DFT results

| Crystal | Symmetry | Case | Theory | Remark | Result | expt. |
|---|---|---|---|---|---|---|
| copper monotelluride | #12 | - | DFT-r2SCAN | - | ρ × λ (worst axis) 25.3 ×10⁻¹⁶ Ω m² | - |
| Ca3Zn4Si4 | Immm | - | DFT-r2SCAN | - | real part of the dielectric constant at a wavelength of 633 nm 10; optical dielectric constant (imaginary part, 633 nm) 14 | - |
| LiScGeO4 | #62 | mobile electrons | r2SCAN+SOC | - | maximum power factor divided by relaxation time at 300 K 3.1 ×10¹⁰ W/(m K² s); maximum power factor divided by relaxation time at 600 K 8.3 ×10¹⁰ W/(m K² s); maximum power factor divided by relaxation time at 900 K 15 ×10¹⁰ W/(m K² s) | - |
| Ba3ZnTiWO9 | P63mc | - | DFT-r2SCAN | - | elastic stiffness C11 201 GPa; elastic stiffness C12 96.4 GPa; elastic stiffness C13 68.2 GPa; elastic stiffness C33 242 GPa; elastic stiffness C44 39.4 GPa | - |
| InAl2As3 | #44 | [001] axis strained uniaxially by +1% | DFT-PBEsol | - | average electron effective mass 0.07 mₑ | - |
| Ti2Ni3Al | #123 | - | DFT-r2SCAN | - | 3d orbital population per Ti atom (occupied states) 2.9; normalized first moment of the occupied Ti 3d projected density of states about EF -2.42 eV; 3d orbital population per Ni atom (occupied states) 8.8; normalized first moment of the occupied Ni 3d projected density of states about EF -2.52 eV; 3p orbital population per Al atom (occupied states) 2.6; normalized first moment of the occupied Al 3p projected density of states about EF -4.17 eV | - |
| VMn2Ge | #123 | -2.4% biaxial strain parallel to (100) | DFT (LDA) | - | magnetization M 0.18 μB/atom | - |
| V3NiP2 | Pmc21 | - | DFT-r2SCAN | - | Ni–P nearest-neighbor distance 2.19 Å; V–P nearest-neighbor distance 2.31 Å | - |
| CsNa2MoF6 | #14 | - | r2SCAN+U shifted to the HSE06 gap | - | E_onset (direct absorption, α = 1/μm) 6.97 eV; calculated blueshift of the absorption onset from the bandgap 3.11 eV; E_onset (direct absorption, α = 10/μm) 8.26 eV; coefficient of direct absorption for 589 nm light 0.00 per μm; photovoltaic efficiency limit of a 0.5 μm film from direct optical transitions 0.0 % | - |
| Sr4AgAuO4F2 | #12 | - | HISS+SOC | - | hole effective mass mh* harmonically averaged over directions 1.636 mₑ | - |
| PtTi3S8 | #166 | - | HSE06+SOC | - | σa/τ (undoped, 600 K) 0.0069 ×10¹⁸ per Ω m s; σa/τ (undoped, 900 K) 0.16 ×10¹⁸ per Ω m s; c-axis electrical conductivity per relaxation time σ/τ of the undoped material at 600 K 0.00074 ×10¹⁸ per Ω m s; c-axis electrical conductivity per relaxation time σ/τ of the undoped material at 900 K 0.016 ×10¹⁸ per Ω m s | - |
| TiRe2Al | Fm-3m | (311) surface | DFT-r2SCAN | - | workfunction 4.04 eV | - |
| YPd5Sb | #123 | - | DFT-HSE06 | - | minimum optical phonon frequency ω_min at the Γ point (imaginary modes negative) 98.71 cm⁻¹ | - |
| BaV3O8 | #11 | - | r2SCAN+U | - | specific isochoric heat capacity cv at T = 298 K 0.530 J/(g K) | - |
| SrIrAgGe | #129 | - | DFT-r2SCAN | - | ΔEf -0.47 eV atom⁻¹ | - |
| Re3Pd | P63/mmc | - | DFT-r2SCAN | - | Re 5d contribution to N(EF) in states per eV per Re atom 0.36; Pd 4d contribution to N(EF) in states per eV per Pd atom 0.099 | - |
| MgMnGa2O6 | #146 | - | r2SCAN+U | - | Bader partial charge averaged over Mg sites 1.76 e; Bader partial charge averaged over Mn sites 2.03 e; Bader partial charge averaged over Ga sites 2.00 e; Bader partial charge averaged over O sites -1.30 e | - |
| Ti2V2Ga | #12 | - | DFT-r2SCAN | - | Fermi-level density of states 0.62 per eV per atom | - |
| stibnite (antimony trisulfide) | - | S antisite on the Sb site (S(Sb)), 4c (0.03, 0.25, 0.17) | r2SCAN+rVV10 with HSE06 band edges | further charges may be stable | E_ZPL (electron capture, initial charge +1) 1.18 eV; E_rel (e⁻ capture at q = +1) 1.23 eV; average phonon energy for electron capture in charge state +1 11 meV; lower bound on the electron–phonon coupling strength (Huang–Rhys S) for electron capture at defect charge +1 113.3; classical nonradiative multiphonon (NMP) barrier for electron capture in charge state +1 0.00 eV | - |
| Ca2TiN2 | #164 | - | r2SCAN+rVV10 | - | interlayer sliding barrier 1.18 meV/Å^2; barrier height for layer gliding (at the higher-barrier gap where there are two) 1.18 meV/Å^2 | - |
| NaLi2CeBi2 | #164 | - | r2SCAN+rVV10 | - | magnitude of the Li quadrupole coupling constant 0.033 MHz; highest nuclear quadrupole resonance frequency of lithium 0.017 MHz; electric field gradient Vzz at Bi 5.70 ×10²¹ V/m²; quadrupole asymmetry parameter for bismuth 0.01; magnitude of the Bi quadrupole coupling constant 58.2 MHz; highest nuclear quadrupole resonance frequency of bismuth 9.70 MHz | - |
| SrNiN | #62 | neutral N vacancy (V(N)), Wyckoff 4c, x = 0.24, y = 0.25, z = 0.31, nitrogen-rich | DFT-r2SCAN | - | defect formation energy (no ionic relaxation) 2.77 eV; total magnetic moment change ΔM -0.4 μB | - |
| wurtsalt ZnZrN2 | P3m1 | - | DFT-r2SCAN | - | donor level depth EC − ED (hydrogenic model) 49.7 meV; donor Bohr radius 4.4 Å; static relative permittivity εr screening a point charge 32.9 | - |
| largely disordered Pb3W gate on ZrO2, with 7 O/nm² at the interface | - | - | r2SCAN with HSE06 band edges | a learned potential made the glass; doubtful | hole barrier height 3.485 eV | - |
| MgTiN2 | #166 | - | r2SCAN+SOC | The undoped crystal's own electrons and holes change the coefficient by 10 μV/K or more up to 10¹⁸ per cm³ at 600 K and up to 10¹⁹ at 900 K, and the second set's often at heavier doping and lower temperature too. Those values hang on the gap, and on giving electrons and holes the same relaxation time. r2SCAN usually makes a gap too narrow. HSE06 gives these bands a gap of 1.27 eV | intrinsic Seebeck coefficient at 600 K -41 uV/K; intrinsic Seebeck coefficient at 900 K -42 uV/K | - |
| BaIrSb | #198 | - | r2SCAN+rVV10 | - | ΔEf -0.75 eV atom⁻¹ | - |
| CaSc3Zr2N6 | #12 | - | DFT-r2SCAN | - | Ca 3d contribution to N(EF) in states per eV per Ca atom 0.096; Sc 3d contribution to N(EF) in states per eV per Sc atom 0.21; Zr 4d contribution to N(EF) in states per eV per Zr atom 0.31; N 2p contribution to N(EF) in states per eV per N atom 0.046 | - |
| Fe3Pt2 | I4/mmm | - | DFT-r2SCAN | - | magnetization M 2.03 μB/atom | - |
| Na3TlO2 | #62 | - | DFT-r2SCAN | - | E_above_hull 0.0 meV/atom; E_coh 3.08 eV atom⁻¹; density 4.97 g/cc; formation enthalpy with spin-orbit coupling -1.240 eV atom⁻¹ | - |
| Mo2Si | P4/nmm | - | BEEF-vdW | - | atomic volume 15.1 Å^3/atom | - |
| Ba2GaHP4O14 | P-1 | - | DFT-r2SCAN | - | 5p orbital population per Ba atom (occupied states) 6.0; band center ε_5p − E_VBM of occupied Ba states -9.90 eV; 4s orbital population per Ga atom (occupied states) 0.5; band center ε_4s − E_VBM of occupied Ga states -7.25 eV; 4p orbital population per Ga atom (occupied states) 0.8; band center ε_4p − E_VBM of occupied Ga states -5.23 eV | - |
| alumina | #11 | - | DFT-r2SCAN | - | Pugh ratio (K/G) 1.96; longitudinal acoustic velocity 7.93 km s⁻¹; vt 4.37 km s⁻¹; Debye velocity 4.87 km s⁻¹; Debye temperature 668 K; minimum lattice contribution to the thermal conductivity 2.0 W/mK | Al2O3 (corundum, R-3c): transverse speed of sound 6.37 km/s; Al2O3 (phase not stated): longitudinal speed of sound 11.1 km/s, Debye temperature 923 K (approximate) |